Simulation summary

We ran r²SCAN on Cu2GeTe2S(101) surface (#44) and found that its E_surf is 0.28 J/m^2.
When the 119Sn Mössbauer spectrum of SnPb3Sr3S8 (#166) is calculated with r2SCAN+rVV10, the δ(Sn) relative to CaSnO3 or SnO2 is 1.07 mm/s, the ΔEQ(Sn) is 0.09 mm/s, the Vzz(Sn) is -1.03 ×10²¹ V/m² and the electric field gradient asymmetry η at the tin nucleus is 0.00.
We ran r²SCAN on Pt5Ta (#65) and found that its λ at the reflectance dip is 520 nm and its reflectivity at the dip is 56 %.
When BiGa3In3 (#148) is calculated with r²SCAN, the density of states at the Fermi level with spin-orbit coupling is 0.43 per eV per atom.
We ran r2SCAN+DMFT at 600 K on Cu2AgO4 (#12) (double counting: following, kelvin: 600) and found that its magnetic-ion character at the poorer band edge in DMFT, set to 0 if gapless or if a wide band determines the gap is 0.00 %.
We ran PET-OMat-S+D3(BJ) (machine-learned potential) on Pb2Cd5S6Se (#160) and found that its volume is 28.1 Å3/atom.
When the (111) surface of LiYBi2 (P4/nmm) is calculated with r²SCAN, the workfunction is 3.66 eV.
We ran DD-PBE0 on Be2Na2AsP (#74) and found that its calculated Eg is 2.14 eV.
We ran HSE06+D3 on Rb2Sb4S7 (#2) and found that its calculated Eg is 2.70 eV.
When Cr2CuSrO8 (#2) (at 300 K) is calculated with r²SCAN, the a-axis lattice thermal conductivity is 1.2 W m-1 K-1, the phonon thermal conductivity along b is 1.8 W m-1 K-1 and the c-axis lattice thermal conductivity is 1.1 W m-1 K-1.
We ran r²SCAN on Y2Pt3ZnAl4 (P-4m2) and found that its Drude plasma energy ħΩ_p is 4.86 eV, its rms electron group velocity at EF is 5.32 ×10⁵ m/s, its ρλ is 12.0 ×10⁻¹⁶ Ω m², its minimum plasma frequency is 2.99 eV, its Drude plasma energy (maximum over directions) is 5.57 eV and its resistivity × MFP along the best axis is 9.20 ×10⁻¹⁶ Ω m².
We ran r2SCAN+rVV10 on P4/mmm MnAl(201) on Cmce BaSiN2(010) (remark: this method failed a lab check: work of separation) and found that its ideal work of separation is 1.15 J/m^2.